Computed values

CoMgRb2F6 [P4/mmm] was studied in r²SCAN+U, where its unit cell volume (Z = 1) equals 137.1 Å³. AlGa2P3 [I-4m2] was studied in RPBE, where its unit cell volume equals 259.9 Å³ and its number of atoms in the cell equals 12. Zr2HfN3 [I4/mmm] was studied in DFT-PBEsol, where its unit cell volume equals 140.0 Å³ and its number of atoms in the cell equals 12. Pd31RuLa16B32C16 [I-42m] was studied in DFT-r2SCAN, where its unit cell volume (Z = 2) equals 2579 Å³. La2PtSnO6 [R-3] was studied in DFT-PBE, where its unit cell volume (hexagonal axes, Z = 3) equals 431.6 Å³. WTa2GeC [Cmcm] was studied in DFT-r2SCAN, where its unit cell volume equals 286.2 Å³ and its number of atoms in the cell equals 20. Rh2Mo [Pnma] was studied in DFT-r2SCAN, where its unit cell volume equals 170.4 Å³ and its number of formula units Z equals 4. CdNaCsO2 [C2/c] was studied in SCAN+rVV10, where its unit cell volume (20 atoms) equals 373.1 Å³ and its volume per atom equals 18.66 Å³. B20 PtAl [P213] was studied in DFT-PBEsol, where its unit cell volume (Z = 4) equals 115.4 Å³. Within PET-OMAD-S (machine-learned potential), Cs2TlScCl6 [P4/mmm] is found to have a unit cell volume of 322.2 Å³ and a number of formula units Z of 1. Ru8Ir [I4/mmm] was studied in DFT-r2SCAN, where its unit cell volume equals 246.3 Å³, its number of atoms in the cell equals 18 and its volume per atom equals 13.68 Å³. Na2CdSnS4 [C2] was studied in PBE+D3, where its unit cell volume (16 atoms) equals 412.3 Å³. Within DFT-r2SCAN, AuCuSr2As2 [P-6m2] is found to have a unit cell volume (6 atoms) of 142.2 Å³ and a volume per atom of 23.70 Å³. Within SevenNet-l3i5 (machine-learned potential), Ru2ZrSc [Fm-3m] is found to have a unit cell volume of 273.4 Å³ and a number of formula units Z of 4. Cd2Ag4Si2Se7S [Pm] was studied in DFT-HSE06, where its unit cell volume equals 408.1 Å³ and its number of formula units Z equals 1. Pd5Mg4Sc [P4/mmm] was studied in DFT-r2SCAN, where its unit cell volume equals 161.9 Å³ and its number of atoms in the cell equals 10. AlCu4Ag2 [R3m] was studied in EAM (force field), where its unit cell volume (hexagonal axes) equals 301.4 Å³, its number of atoms in the cell equals 21 and its volume per atom equals 14.35 Å³. NaF2H [P63/mmc] was studied in DFT-r2SCAN, where its unit cell volume equals 92.86 Å³ and its number of formula units Z equals 2. Within DFT-r2SCAN, ZnIn2Te4 [I-4] is found to have a unit cell volume of 480.9 Å³, a number of atoms in the cell of 14 and a volume per atom of 34.35 Å³. HgCu2Tl3F9 [P-3m1] was studied in DFT-r2SCAN, where its unit cell volume equals 225.3 Å³ and its number of formula units Z equals 1. Sn4RhMg [I4/mcm] was studied in r²SCAN+rVV10, where its unit cell volume equals 528.5 Å³, its number of atoms in the cell equals 24 and its volume per atom equals 22.02 Å³. Within DFT-r2SCAN, IrPt [C2/m] is found to have a unit cell volume (24 atoms) of 353.5 Å³. Pd3Al [Pm-3m] was studied in DFT-HSE06, where its unit cell volume equals 58.10 Å³ and its number of atoms in the cell equals 4. Mo6W [I4/mmm] was studied in DFT-PBEsol, where its unit cell volume (Z = 2) equals 215.7 Å³. Within DFT-r2SCAN, Os2ThSiC [Cmcm] is found to have a unit cell volume of 319.0 Å³ and a number of atoms in the cell of 20. Within r²SCAN+U, Cu2AsO4 [I41/amd] is found to have a unit cell volume (28 atoms) of 310.8 Å³. Within DFT-r2SCAN, ScLiOS [P21/c] is found to have a unit cell volume of 238.1 Å³ and a number of atoms in the cell of 16. Within PBE+D3(BJ), Sb4S2TeSeI4 [Pm] is found to have a unit cell volume of 738.4 Å³ and a number of atoms in the cell of 24. SnPb2Se3 [P-3m1] was studied in DFT-r2SCAN, where its unit cell volume equals 172.6 Å³, its number of formula units Z equals 1 and its volume per atom equals 28.76 Å³. Within DFT-r2SCAN, Pt3Mg2Sr [P6/mmm] is found to have a unit cell volume of 116.5 Å³ and a number of formula units Z of 1. SnRuPb2O6 [I4/m] was studied in DFT-PBEsol, where its unit cell volume equals 257.1 Å³ and its number of formula units Z equals 2. BiZnCu [Cmcm] was studied in DFT (LDA), where its unit cell volume equals 231.7 Å³ and its number of atoms in the cell equals 12.